Computed values

Compound  Symmetry  System  Theory  Result
Li2TeI6  R-3  -  optB88-vdW  hole effective mass (harmonic mean over directions) 1.377 m_e; VRH shear modulus G 8.44 GPa; VRH Young's modulus 21.29 GPa; elastic constant C11 34.01 GPa; elastic constant C12 9.51 GPa
Sn4HfS3Se7  P3m1  -  r2SCAN+D3(BJ)  hole effective mass (harmonic mean over directions) 0.298 m_e
P2Se3  P-3m1  -  optB88-vdW  hole effective mass (harmonic mean over directions) 0.376 m_e
GeSi11  P31m  -  LDA  hole effective mass (harmonic mean over directions) 0.247 m_e
C16H11N3  P-1  P = 1 GPa  r2SCAN  hole effective mass (harmonic mean over directions) 2.067 m_e
BiPbSbTe4  P21/m  -  r2SCAN+rVV10  hole effective mass (harmonic mean over directions) 0.172 m_e
GaYCl6  R-3  cell parameters taken from BiGaCl6  GLLB-SC  hole effective mass (harmonic mean over directions) 2.801 m_e
ordered Cd0.25Zn0.75Se0.25Te0.5S0.25  Pm  -  r2SCAN+SOC  hole effective mass (harmonic mean over directions) 0.217 m_e; mixing energy relative to CdZn3SeTe3 and CdZn3SeS3 in the Amm2 structure 24.70 meV/atom